Ru2YbP2 (No. 139)
functional: PBEsol
lowest zone-centre optic mode frequency (negative when imaginary): 105.8 cm^-1

defect chalcopyrite CdAl2Se4 (I-4), on the lattice of MgAl2Se4
functional: PET-OMat-S (machine-learned potential)
lowest zone-centre optic mode frequency (negative when imaginary): 63.23 cm^-1

chalcopyrite GaAgS2 (No. 122), [110] axis strained uniaxially by -1.2%
functional: MACE-MPA-0 (machine-learned potential)
lowest zone-centre optic mode frequency (negative when imaginary): 41.52 cm^-1

Cs2Rb3LiF6 (C2)
functional: r²SCAN
lowest zone-centre optic mode frequency (negative when imaginary): -124.6 cm^-1
average high-frequency dielectric constant: 2.105
direction-averaged n(0): 1.451

GaInMn6C2 (No. 225), [001] axis strained uniaxially by +1%
functional: PET-OMat-S (machine-learned potential)
lowest zone-centre optic mode frequency (negative when imaginary): 120.0 cm^-1

Y3MgS (No. 221)
functional: MACE-MPA-0 (machine-learned potential)
lowest zone-centre optic mode frequency (negative when imaginary): 91.12 cm^-1

ZnPd3 (No. 221), +1.5% isotropic strain within the (001) plane
functional: r²SCAN
lowest zone-centre optic mode frequency (negative when imaginary): 121.8 cm^-1

Bi2O2S (No. 164), -1% isotropic strain within the (0001) plane
functional: SOGGA11
lowest zone-centre optic mode frequency (negative when imaginary): 72.46 cm^-1

AlGaP2 (No. 166)
functional: r²SCAN
lowest zone-centre optic mode frequency (negative when imaginary): 68.14 cm^-1

V6IrAl (Pm-3)
functional: PET-OMat-S (machine-learned potential)
lowest zone-centre optic mode frequency (negative when imaginary): 133.3 cm^-1

BiAgF4 (No. 141)
functional: HSE06
lowest zone-centre optic mode frequency (negative when imaginary): -50.27 cm^-1

Ga (No. 63)
functional: LDA
lowest zone-centre optic mode frequency (negative when imaginary): 43.50 cm^-1

Zr2RuSi2 (Immm), -0.5% uniaxial strain along [001]
functional: HSE06
lowest zone-centre optic mode frequency (negative when imaginary): 152.8 cm^-1

A15 SnMo3, -3% isotropic strain within the (001) plane
functional: CHGNet 0.3.0 (machine-learned potential)
lowest zone-centre optic mode frequency (negative when imaginary): 82.99 cm^-1

In3Ga4N6As (Cm)
functional: PET-OMat-S (machine-learned potential)
lowest zone-centre optic mode frequency (negative when imaginary): 79.17 cm^-1

SnLa2MgO6 (No. 148), [0001] axis strained uniaxially by +2.4%
functional: r²SCAN
lowest zone-centre optic mode frequency (negative when imaginary): -54.19 cm^-1
average high-frequency dielectric constant: 4.265
direction-averaged n(0): 2.065
extraordinary minus ordinary refractive index: -0.069